Simulation summary

Formula, Space group, Case, Functional, Remark, Result
tetragonal BaB2C2, I4/mcm, -, r2SCAN, -, shear modulus 85.9 GPa; Young's modulus E 210 GPa; Poisson's coefficient ν 0.22; crystal density 4.57 g/cm^3; bulk modulus −V(∂P/∂V) 115 GPa; universal anisotropic index 1.6
rhombohedral Rb2HgZr3O8, R3m, -, r2SCAN, -, "effective hole mass parallel to the ab plane 1.7 m_e; m*h,∥c 44 m_e"
hexagonal NiTi4N3, P6_3/mmc, -, r2SCAN, -, shear modulus 104 GPa; Young's modulus E 271 GPa
orthorhombic NaB3H8 (sodium octahydrotriborate), Pmmn, -, r2SCAN+rVV10 shifted to the HSE06 gap, -, absorption threshold for vertical transitions at α = 1 μm⁻¹ 6.75 eV; calculated E_onset − Eg 0.64 eV; absorption threshold for vertical transitions at α = 10 μm⁻¹ 7.88 eV; α_dir(589 nm) 0.00 per μm; photovoltaic efficiency limit of a 0.5 μm film from direct optical transitions 0.0 %
"a-B:H (25 at.% H, density 1.286 g/cm³)", -, -, r2SCAN+rVV10, a learned potential made the glass; this method failed its lab check; its conductivities tend to be low, AF thermal conductivity at 600 K 0.636 W/(m K)
trigonal CaSnF6, P312, -, r2SCAN, -, energy above the hull (EAH) 7 meV/atom; cohesive energy (E_coh) 4.64 eV atom⁻¹; crystal density 3.72 g/cm^3; E_form (SOC) -3.310 eV atom⁻¹
orthorhombic Ba3Mg2In9, Immm, -, r2SCAN, -, Fermi-level DOS projected onto Ba 5d orbitals (per eV per Ba atom) 0.55; Fermi-level DOS projected onto In 5s orbitals (per eV per In atom) 0.086; Fermi-level DOS projected onto In 5p orbitals (per eV per In atom) 0.34
CoBr2, Pnma, -, r2SCAN+rVV10, -, magnetic moment 0.00 μB per atom
orthorhombic PrNiGa, Pnma, -, r2SCAN, -, 11 component of the elastic stiffness tensor in Voigt notation 145 GPa; 12 component of the elastic stiffness tensor in Voigt notation 43.7 GPa; 13 component of the elastic stiffness tensor in Voigt notation 73.2 GPa; 22 component of the elastic stiffness tensor in Voigt notation 137 GPa; 23 component of the elastic stiffness tensor in Voigt notation 57.6 GPa; 33 component of the elastic stiffness tensor in Voigt notation 114 GPa
trigonal LiAgPuCl6, P-31c, -, r2SCAN+rVV10, -, energy above the hull (EAH) 4 meV/atom; cohesive energy (E_coh) 3.63 eV atom⁻¹; crystal density 4.36 g/cm^3; E_form (SOC) -1.823 eV atom⁻¹
tetragonal HfZrPt4Zn2, P4/mmm, -, r2SCAN, -, number of electrons in occupied 3d states per Zn atom 9.9; mean energy of the filled zinc 3d states measured from the Fermi level -8.09 eV
orthorhombic PbH3Br, Cmc2_1, -, LDA, -, εs 14.0
hexagonal Sc6CoSe2, P-62m, -, r2SCAN, -, compression modulus 78 GPa
monoclinic Na3AlTe3, P2_1/c, -, r2SCAN+rVV10, -, 46 component of the elastic stiffness tensor in Voigt notation 2.1 GPa
monoclinic Rb2RhO4, C2/m, -, r2SCAN shifted to the HSE06 gap, -, calculated E_onset − Eg 0.05 eV; absorption threshold for vertical transitions at α = 10 μm⁻¹ 2.33 eV; α_dir(589 nm) 0.16 per μm; photovoltaic efficiency limit of a 0.5 μm film from direct optical transitions 19.9 %
Pnma Na2S5(110) on P63/mmc InGaO3(0001), -, -, r2SCAN+rVV10, -, work of separation W_sep 0.59 J/m2; minimum interfacial distance 2.27 angstrom; interface dipole potential -0.24 eV
AlNbO4(001)/SrO(100) interface, -, -, r2SCAN+rVV10, -, work of separation W_sep 0.85 J/m2; minimum interfacial distance 1.89 angstrom; interface dipole potential 2.28 eV
hexagonal Mg3BN3 (magnesium boron nitride), P6_3/m, -, PBEsol, -, Δn (ne − no) -0.282
V5Ga5Al2, C2/m, -, r2SCAN, -, heat of formation -0.21 eV atom⁻¹
orthorhombic CuInHfS4, Imma, at 300 K, r2SCAN, -, median MFP of heat-carrying phonons 98 nm; thermal-conductivity-weighted median phonon group velocity 2.4 km/s; median relaxation time τ of the heat carriers 36 ps
orthorhombic SrCuScS3, Cmcm, "Li_Sr center, in the growth that favours it most", r2SCAN with HSE06 band edges, -, defect formation energy E^f for a mid-gap Fermi level 0.13 eV
orthorhombic PtAu5Cu6(001), Immm, 11.8 Å film, r2SCAN, -, mean NN distance 2.644 angstrom; slab thickness between the outermost nuclei 9.994 angstrom; shortest interatomic distance 2.594 angstrom
L12 Pt3Ag, Pm-3m, +0.75% uniaxial strain along [111], SCAN, -, calculated electronic band gap 0.00 eV
cubic Y2Pt2O7, Fd-3m, at 300 K, r2SCAN, -, lattice thermal conductivity (kL) 21 W/(m K); lattice thermal conductivity κ_pure of isotopically pure material 21 W/(m K); polycrystalline lattice thermal conductivity (100 nm grain size) 8.0 W/(m K); lattice thermal diffusivity αL 8.2 mm²/s; CV per unit volume 2.58 MJ/(m³ K); anharmonic phonon linewidth as a percentage of phonon frequency (weighted by heat capacity) 1.3